DFT results

| crystal | symmetry | method | remark | result |
|---|---|---|---|---|
| tetragonal Lu2Ge2O7 | - | HSE06 | - | total magnetic moment 0.00 μB per formula unit |
| AlCuLi2 | F-43m, cubic | r2SCAN | - | net moment 0.00 μB/formula unit |
| PtMnMg4 | C222, orthorhombic | PBE | another spin order may be lower | net magnetic moment 1.17 μB/formula unit |
| Al2PtTe4 | I4/m, tetragonal | r2SCAN | - | total magnetic moment 0.00 μB/formula unit |
| Zn2Ti4N3 | P-3m1 | r2SCAN | - | net moment 0.00 μB/formula unit |
| PdCo3Ti4 | R-3m, rhombohedral | r2SCAN | - | total magnetic moment 2.20 μB per formula unit |
| CrAgS2 | P63mc, hexagonal | r2SCAN | - | net magnetic moment 0.00 μB/formula unit |
| Eu3SiO5 | I4/mcm | r2SCAN | - | magnetic moment 21.00 μB per formula unit |